## ZrLi2TeO6 (R3), valence-band holes
r2SCAN with spin–orbit coupling results
thermopower at 300 K for a doping level of 1e+18 cm⁻³: 777 μV/K
thermopower at 300 K for a doping level of 1e+19 cm⁻³: 578 μV/K
thermopower at 300 K for a doping level of 1e+20 cm⁻³: 380 μV/K
thermopower at 300 K for a doping level of 1e+21 cm⁻³: 188 μV/K

## MgPTe3 (C2/m), negative charge carriers (e⁻)
HSE06 with spin–orbit coupling results
thermopower at 300 K for a doping level of 1e+18 cm⁻³: -476 μV/K
thermopower at 300 K for a doping level of 1e+19 cm⁻³: -283 μV/K
thermopower at 300 K for a doping level of 1e+20 cm⁻³: -127 μV/K
thermopower at 300 K for a doping level of 1e+21 cm⁻³: -37 μV/K

## K2Pb(OH)6 (R-3), electrons
r2SCAN with spin–orbit coupling results
thermopower at 300 K for a doping level of 1e+18 cm⁻³: -404 μV/K
thermopower at 300 K for a doping level of 1e+19 cm⁻³: -214 μV/K
thermopower at 300 K for a doping level of 1e+20 cm⁻³: -69 μV/K

## CdLi2SiS4 (Pmn2_1), negative charge carriers (e⁻)
r2SCAN with spin–orbit coupling results
thermopower at 300 K for a doping level of 1e+18 cm⁻³: -353 μV/K
thermopower at 300 K for a doping level of 1e+19 cm⁻³: -169 μV/K
thermopower at 300 K for a doping level of 1e+20 cm⁻³: -50 μV/K

## SrCaB5O9Cl·H2O (P1), electrons
r2SCAN with spin–orbit coupling results
thermopower at 300 K for a doping level of 1e+18 cm⁻³: -416 μV/K
thermopower at 300 K for a doping level of 1e+19 cm⁻³: -225 μV/K
thermopower at 300 K for a doping level of 1e+20 cm⁻³: -75 μV/K

## Hf3SnO8 (P2), holes
HSE06 with spin–orbit coupling results
thermopower at 300 K for a doping level of 1e+18 cm⁻³: 746 μV/K
thermopower at 300 K for a doping level of 1e+19 cm⁻³: 548 μV/K
thermopower at 300 K for a doping level of 1e+20 cm⁻³: 352 μV/K
thermopower at 300 K for a doping level of 1e+21 cm⁻³: 172 μV/K

## RbGeBr3 (rubidium germanium bromide) (Pna2_1), valence-band holes
r2SCAN with spin–orbit coupling results
thermopower at 300 K for a doping level of 1e+18 cm⁻³: 352 μV/K
thermopower at 300 K for a doping level of 1e+19 cm⁻³: 168 μV/K
thermopower at 300 K for a doping level of 1e+20 cm⁻³: 51 μV/K

## IrAsSe (Pca2_1), negative charge carriers (e⁻)
HSE06 with spin–orbit coupling results
thermopower at 300 K for a doping level of 1e+18 cm⁻³: -444 μV/K
thermopower at 300 K for a doping level of 1e+19 cm⁻³: -250 μV/K
thermopower at 300 K for a doping level of 1e+20 cm⁻³: -90 μV/K
thermopower at 300 K for a doping level of 1e+21 cm⁻³: -48 μV/K

## SnSr4O6 (R-3c), valence-band holes
r2SCAN with spin–orbit coupling results
remark: The holes are so heavy that they may hop rather than move in bands, which the calculation assumes
thermopower at 300 K for a doping level of 1e+18 cm⁻³: 806 μV/K
thermopower at 300 K for a doping level of 1e+19 cm⁻³: 607 μV/K
thermopower at 300 K for a doping level of 1e+20 cm⁻³: 409 μV/K
thermopower at 300 K for a doping level of 1e+21 cm⁻³: 210 μV/K

## Bi2Ge3S6 (C2/m), holes
r2SCAN with spin–orbit coupling results
remark: The undoped crystal's own electrons and holes change the coefficient by 10 μV/K or more up to 10¹⁸ per cm³ at 300 K, up to 10¹⁹ at 600 K and up to 10²⁰ at 900 K, and the second set's often at heavier doping and lower temperature too. Those values, of which some even have their sign reversed, hang on the gap, and on giving electrons and holes the same relaxation time. r2SCAN usually makes a gap too narrow. HSE06 gives these bands a gap of 0.38 eV
thermopower at 300 K for a doping level of 1e+18 cm⁻³: 275 μV/K
thermopower at 300 K for a doping level of 1e+19 cm⁻³: 204 μV/K
thermopower at 300 K for a doping level of 1e+20 cm⁻³: 126 μV/K

## Sr2Zn2O2TeS (P3m1), holes
r2SCAN with spin–orbit coupling results
remark: The undoped crystal's own electrons and holes change the coefficient by 10 μV/K or more up to 10¹⁸ per cm³ at 900 K, and the second set's often at heavier doping and lower temperature too. Those values hang on the gap, and on giving electrons and holes the same relaxation time. r2SCAN usually makes a gap too narrow. HSE06 gives these bands a gap of 1.30 eV
thermopower at 300 K for a doping level of 1e+18 cm⁻³: 424 μV/K
thermopower at 300 K for a doping level of 1e+19 cm⁻³: 226 μV/K
thermopower at 300 K for a doping level of 1e+20 cm⁻³: 53 μV/K

## Y2GeO5 (P21/c), electrons
r2SCAN with spin–orbit coupling results
thermopower at 300 K for a doping level of 1e+18 cm⁻³: -404 μV/K
thermopower at 300 K for a doping level of 1e+19 cm⁻³: -213 μV/K
thermopower at 300 K for a doping level of 1e+20 cm⁻³: -69 μV/K